1. Y2TaNbGe2 (space group P-4m2): r2SCAN resistivity–mean free path product along the worst axis 56.7 ×10⁻¹⁶ Ω m², degree of transport spin polarisation 30 %
2. hexagonal In$_{3}$AgPd$_{2}$Y$_{3}$ (space group P$\bar{6}$2m): r2SCAN resistivity–mean free path product along the worst axis 29.7 ×10⁻¹⁶ Ω m²
3. tetragonal AuCo$_{2}$FeN (space group P4/mmm): r2SCAN resistivity–mean free path product along the worst axis 16.9 ×10⁻¹⁶ Ω m², degree of transport spin polarisation 10 %
4. Pd2PtZn4 (space group Cmmm): r2SCAN resistivity–mean free path product along the worst axis 22.8 ×10⁻¹⁶ Ω m²
5. tetragonal Ga$_{8}$Co$_{4}$Sr (space group I4/mmm): r2SCAN resistivity–mean free path product along the worst axis 18.6 ×10⁻¹⁶ Ω m², degree of transport spin polarisation 66 %
6. tetragonal AuHf (space group P4/nmm): r2SCAN resistivity–mean free path product along the worst axis 22.9 ×10⁻¹⁶ Ω m²
7. tetragonal Rh$_{2}$NiFe (space group I4/mmm): r2SCAN resistivity–mean free path product along the worst axis 15.8 ×10⁻¹⁶ Ω m²
8. Cu2Au3Ga (space group Cmmm): r2SCAN resistivity–mean free path product along the worst axis 9.36 ×10⁻¹⁶ Ω m²
9. hexagonal Al$_{6}$Mg$_{2}$Y (space group P6/mmm): r2SCAN resistivity–mean free path product along the worst axis 14.0 ×10⁻¹⁶ Ω m²
10. Y2NiPt3Si4 (space group P-4m2): r2SCAN resistivity–mean free path product along the worst axis 20.5 ×10⁻¹⁶ Ω m²
11. hexagonal Ru$_{3}$Fe$_{3}$MgP$_{4}$ (space group P$\bar{6}$m2): r2SCAN resistivity–mean free path product along the worst axis 45.8 ×10⁻¹⁶ Ω m²
12. TiCu2Ga3 (space group Cmmm): r2SCAN resistivity–mean free path product along the worst axis 27.4 ×10⁻¹⁶ Ω m²
13. orthorhombic Cu$_{4}$La$_{2}$CaSi$_{4}$ (space group Immm): r2SCAN resistivity–mean free path product along the worst axis 48.1 ×10⁻¹⁶ Ω m²
14. hexagonal Al$_{3}$PtCa$_{2}$ (space group P6$_{3}$/mmc): r2SCAN resistivity–mean free path product along the worst axis 22.1 ×10⁻¹⁶ Ω m²
15. tetragonal Cu$_{2}$Sc$_{2}$Sb (space group P4/mbm): r2SCAN resistivity–mean free path product along the worst axis 46.6 ×10⁻¹⁶ Ω m²
16. ZrTiN2 (space group I41/amd): r2SCAN resistivity–mean free path product along the worst axis 7.86 ×10⁻¹⁶ Ω m²